First-principles data

Formula  Symmetry  Method  Remark  Result
intermetallic Ag2Cu  Fmmm  SevenNet-l3i5 (machine-learned potential)  -  unit cell volume (Z = 12) 575.7 Å³
Ta3GaN (tantalum gallium nitride)  Cmcm  DFT-r2SCAN  -  unit cell volume 285.2 Å³; number of formula units Z 4
ordered Ge0.25Si0.75O2  P2/m  TM  -  unit cell volume (12 atoms) 99.00 Å³; volume per atom 8.250 Å³
LaPdGeP  P4/nmm  PET-OMat-S (machine-learned potential)  -  unit cell volume (Z = 2) 172.5 Å³
Y2ScBiO6 (yttrium scandium bismuth oxide)  R3  DFT-PBEsol  -  unit cell volume (hexagonal axes) 421.8 Å³; number of atoms in the cell 30
YTiPt  P4/nmm  DFT (LDA)  -  unit cell volume (Z = 2) 122.0 Å³
Ag2MnBr5  Cm  r2SCAN+U+rVV10  -  unit cell volume (16 atoms) 447.2 Å³
Cd3Sb2O8  C2/c  DFT-r2SCAN  -  unit cell volume (Z = 4) 677.0 Å³; volume per atom 13.02 Å³
NbIr2Al3  P4/mmm  DFT (LDA)  -  unit cell volume (Z = 1) 84.47 Å³
Sc5Co4Sn  P4/mmm  HSE03  doubtful: it relaxed to a cell whose proportions differ from the given one's by over 8%  unit cell volume (10 atoms) 177.6 Å³; volume per atom 17.76 Å³
Ba4SrFe5O15  P4/mmm  r2SCAN+U  -  unit cell volume (25 atoms) 306.0 Å³
TlMgGaCl6 (thallium magnesium gallium chloride)  P312  DFT (LDA)  -  unit cell volume (Z = 1) 228.4 Å³
UPuSe5  P42mc  DFT-r2SCAN  -  unit cell volume 325.5 Å³; number of atoms in the cell 14
intermetallic Mg6Ni8ZnCd  Cmmm  DFT-r2SCAN  -  unit cell volume (32 atoms) 431.3 Å³
Fe3GaN (iron gallium nitride)  Pm-3m  LAK  doubtful: a missing or small moment may come from starting with too little spin, or none  unit cell volume (5 atoms) 52.31 Å³
HfZrNb2O8 (hafnium zirconium niobium oxide)  I-42m  DFT-PBEsol  -  unit cell volume (24 atoms) 255.0 Å³